{"formula": "AgZn4Ga", "sg": "C2/c", "xc": "r²SCAN", "interband contribution to ε2 at 3 eV": 9.6, "interband contribution to ε2 at 5 eV": 1.9}
{"formula": "MoGeSi", "sg": "P4/nmm", "xc": "r²SCAN", "interband contribution to ε2 at 0.5 eV": 5.7, "interband contribution to ε2 at 0.75 eV": 6.2, "interband contribution to ε2 at 1 eV": 7.2, "interband contribution to ε2 at 1.25 eV": 9.6, "interband contribution to ε2 at 1.5 eV": 9.0, "interband contribution to ε2 at 2 eV": 11}
{"formula": "Al7CuSr2", "sg": "P-4m2", "xc": "r²SCAN", "interband contribution to ε2 at 0.5 eV": 38, "interband contribution to ε2 at 0.75 eV": 38, "interband contribution to ε2 at 1 eV": 29, "interband contribution to ε2 at 1.25 eV": 24, "interband contribution to ε2 at 1.5 eV": 23, "interband contribution to ε2 at 2 eV": 29}
{"formula": "Al3Zn", "sg": "Pm-3m", "xc": "r²SCAN", "interband contribution to ε2 at 0.5 eV": 77, "interband contribution to ε2 at 0.75 eV": 65, "interband contribution to ε2 at 1 eV": 24, "interband contribution to ε2 at 1.25 eV": 14, "interband contribution to ε2 at 1.5 eV": 13, "interband contribution to ε2 at 2 eV": 38}
{"formula": "MoNb4Si3", "sg": "I4/mcm", "xc": "r²SCAN", "interband contribution to ε2 at 0.5 eV": 68, "interband contribution to ε2 at 0.75 eV": 48, "interband contribution to ε2 at 1 eV": 43, "interband contribution to ε2 at 1.25 eV": 34, "interband contribution to ε2 at 1.5 eV": 39, "interband contribution to ε2 at 2 eV": 25}
{"formula": "AlGa3Pd4Y2", "sg": "P-4m2", "xc": "r²SCAN", "interband contribution to ε2 at 0.5 eV": 106, "interband contribution to ε2 at 0.75 eV": 52, "interband contribution to ε2 at 1 eV": 34, "interband contribution to ε2 at 1.25 eV": 25, "interband contribution to ε2 at 1.5 eV": 16, "interband contribution to ε2 at 2 eV": 8.8}
{"formula": "YPdAu", "sg": "I4mm", "xc": "r²SCAN", "interband contribution to ε2 at 0.5 eV": 14, "interband contribution to ε2 at 0.75 eV": 21, "interband contribution to ε2 at 1 eV": 29, "interband contribution to ε2 at 1.25 eV": 26, "interband contribution to ε2 at 1.5 eV": 23, "interband contribution to ε2 at 2 eV": 7.8}
{"formula": "Ca2PtAu2", "sg": "C2/m", "xc": "r²SCAN", "interband contribution to ε2 at 3 eV": 9.6, "interband contribution to ε2 at 5 eV": 5.4}
{"formula": "Zn2Pt4Zr3", "sg": "C2/m", "xc": "r²SCAN", "interband contribution to ε2 at 3 eV": 12, "interband contribution to ε2 at 5 eV": 13}
{"formula": "Au5Mg2", "sg": "C2/c", "xc": "r²SCAN", "interband contribution to ε2 at 0.5 eV": 98, "interband contribution to ε2 at 0.75 eV": 82, "interband contribution to ε2 at 1 eV": 56, "interband contribution to ε2 at 1.25 eV": 32, "interband contribution to ε2 at 1.5 eV": 21, "interband contribution to ε2 at 2 eV": 9.4}
{"formula": "Al2Cu3Mg2", "sg": "R-3m", "xc": "r²SCAN", "interband contribution to ε2 at 3 eV": 20, "interband contribution to ε2 at 5 eV": 3.4}
{"formula": "Ru2CoNb", "sg": "P4/mmm", "xc": "r²SCAN", "interband contribution to ε2 at 0.5 eV": 116, "interband contribution to ε2 at 0.75 eV": 65, "interband contribution to ε2 at 1 eV": 51, "interband contribution to ε2 at 1.25 eV": 44, "interband contribution to ε2 at 1.5 eV": 38, "interband contribution to ε2 at 2 eV": 39}
{"formula": "Pt5Ga2Al", "sg": "Pbam", "xc": "r²SCAN", "interband contribution to ε2 at 0.5 eV": 30, "interband contribution to ε2 at 0.75 eV": 31, "interband contribution to ε2 at 1 eV": 42, "interband contribution to ε2 at 1.25 eV": 46, "interband contribution to ε2 at 1.5 eV": 39, "interband contribution to ε2 at 2 eV": 24}
{"formula": "AgCuSr", "sg": "I-4m2", "xc": "r²SCAN", "interband contribution to ε2 at 0.5 eV": 47, "interband contribution to ε2 at 0.75 eV": 27, "interband contribution to ε2 at 1 eV": 25, "interband contribution to ε2 at 1.25 eV": 19, "interband contribution to ε2 at 1.5 eV": 16, "interband contribution to ε2 at 2 eV": 13}
{"formula": "ThCr2Si2-type Ni2PrAs2", "xc": "r²SCAN", "interband contribution to ε2 at 0.5 eV": 46, "interband contribution to ε2 at 0.75 eV": 39, "interband contribution to ε2 at 1 eV": 32, "interband contribution to ε2 at 1.25 eV": 20, "interband contribution to ε2 at 1.5 eV": 20, "interband contribution to ε2 at 2 eV": 13}
{"formula": "InNiMg4", "sg": "C2/c", "xc": "r²SCAN", "interband contribution to ε2 at 0.5 eV": 100, "interband contribution to ε2 at 0.75 eV": 78, "interband contribution to ε2 at 1 eV": 58, "interband contribution to ε2 at 1.25 eV": 37, "interband contribution to ε2 at 1.5 eV": 30, "interband contribution to ε2 at 2 eV": 22}
{"formula": "CoMn2B2", "sg": "P4/mbm", "xc": "r²SCAN", "interband contribution to ε2 at 3 eV": 17, "interband contribution to ε2 at 5 eV": 7.9}
{"formula": "ZnPtY4", "sg": "F-43m", "xc": "r²SCAN", "interband contribution to ε2 at 3 eV": 7.4, "interband contribution to ε2 at 5 eV": 8.4}
{"formula": "Al2Pd7Ba3", "sg": "R-3m", "xc": "r²SCAN", "interband contribution to ε2 at 3 eV": 10, "interband contribution to ε2 at 5 eV": 6.1}
{"formula": "In3Mg6La2", "sg": "P-62m", "xc": "r²SCAN", "interband contribution to ε2 at 3 eV": 13, "interband contribution to ε2 at 5 eV": 4.2}
{"formula": "Ga2ZnCoCa", "sg": "P4/mmm", "xc": "r²SCAN", "interband contribution to ε2 at 0.5 eV": 11, "interband contribution to ε2 at 0.75 eV": 9.0, "interband contribution to ε2 at 1 eV": 8.7, "interband contribution to ε2 at 1.25 eV": 13, "interband contribution to ε2 at 1.5 eV": 12, "interband contribution to ε2 at 2 eV": 17}
{"formula": "GaIrNiTa", "sg": "I-4m2", "xc": "r²SCAN", "interband contribution to ε2 at 3 eV": 18, "interband contribution to ε2 at 5 eV": 13}
{"formula": "Al2GaPt9", "sg": "P4/mmm", "xc": "r²SCAN", "interband contribution to ε2 at 3 eV": 16, "interband contribution to ε2 at 5 eV": 6.5}
{"formula": "InZn3Sr4", "sg": "Pmm2", "xc": "r²SCAN", "interband contribution to ε2 at 3 eV": 4.8, "interband contribution to ε2 at 5 eV": 3.5}
{"formula": "CuHfSnS3", "sg": "Pmma", "xc": "r²SCAN+rVV10", "interband contribution to ε2 at 0.5 eV": 0.72, "interband contribution to ε2 at 0.75 eV": 0.62, "interband contribution to ε2 at 1 eV": 2.2, "interband contribution to ε2 at 1.25 eV": 3.4, "interband contribution to ε2 at 1.5 eV": 5.3, "interband contribution to ε2 at 2 eV": 5.5}
{"formula": "La8CoNi2Ru", "sg": "P2/m", "xc": "r²SCAN", "interband contribution to ε2 at 3 eV": 15, "interband contribution to ε2 at 5 eV": 4.9}
{"formula": "SnAl2Pt7", "sg": "I4/mmm", "xc": "r²SCAN", "interband contribution to ε2 at 0.5 eV": 41, "interband contribution to ε2 at 0.75 eV": 75, "interband contribution to ε2 at 1 eV": 49, "interband contribution to ε2 at 1.25 eV": 44, "interband contribution to ε2 at 1.5 eV": 45, "interband contribution to ε2 at 2 eV": 24}
{"formula": "YMg5Pt", "sg": "Cmcm", "xc": "r²SCAN", "interband contribution to ε2 at 0.5 eV": 93, "interband contribution to ε2 at 0.75 eV": 84, "interband contribution to ε2 at 1 eV": 59, "interband contribution to ε2 at 1.25 eV": 39, "interband contribution to ε2 at 1.5 eV": 26, "interband contribution to ε2 at 2 eV": 15}
{"formula": "YTiC2", "sg": "P63/mmc", "xc": "r²SCAN", "interband contribution to ε2 at 0.5 eV": 11, "interband contribution to ε2 at 0.75 eV": 8.0, "interband contribution to ε2 at 1 eV": 6.6, "interband contribution to ε2 at 1.25 eV": 6.3, "interband contribution to ε2 at 1.5 eV": 11, "interband contribution to ε2 at 2 eV": 7.8}
{"formula": "Ir3Rh7", "sg": "C2/m", "xc": "r²SCAN", "interband contribution to ε2 at 3 eV": 16, "interband contribution to ε2 at 5 eV": 3.8}
{"formula": "MoNb6", "sg": "C2/m", "xc": "r²SCAN", "interband contribution to ε2 at 0.5 eV": 93, "interband contribution to ε2 at 0.75 eV": 35, "interband contribution to ε2 at 1 eV": 19, "interband contribution to ε2 at 1.25 eV": 17, "interband contribution to ε2 at 1.5 eV": 19, "interband contribution to ε2 at 2 eV": 23}
{"formula": "SnAu4Sr", "sg": "C2/m", "xc": "r²SCAN", "interband contribution to ε2 at 0.5 eV": 87, "interband contribution to ε2 at 0.75 eV": 64, "interband contribution to ε2 at 1 eV": 45, "interband contribution to ε2 at 1.25 eV": 33, "interband contribution to ε2 at 1.5 eV": 24, "interband contribution to ε2 at 2 eV": 16}